Calculated properties

T2-MgAl2C2 / r2SCAN+rVV10 / net magnetic moment 0.00 μB/formula unit
FeAs2O (#26) / HSE06+D3(BJ) / net moment 0.00 μB/formula unit
CeMn4S8 (R-3m) / DFT-r2SCAN / magnetic moment 1.88 μB per formula unit
ZnAl2Si2 (#123) / DFT-r2SCAN / total spin moment per formula unit 0.00 μB
Ba5Zn2Al3Pb (P-6m2) / DFT-r2SCAN / total spin moment per formula unit 0.00 μB
KRhF6 (#148) / DFT (LDA) (remark: other calculations of this phase find no net moment) / net magnetic moment 1.97 μB per formula unit
Cs2KInP2 (Ibam) / DFT-r2SCAN / total magnetic moment per formula unit 0.00 μB
Sc2TiMnC4 (#71) / DFT-PBE / total magnetic moment 1.24 μB/formula unit
Fe2Rh (#123) / DFT-r2SCAN / magnetic moment per formula unit 7.03 μB
MnAg2 (#62) / DFT-PBEsol / net moment 0.00 μB/formula unit
K4PdP2Br2 (Ima2) / r2SCAN+rVV10 / magnetic moment 0.00 μB/formula unit
FeZnO2 (#99) / HSE03 (remark: another spin order may be lower) / magnetic moment per formula unit 3.99 μB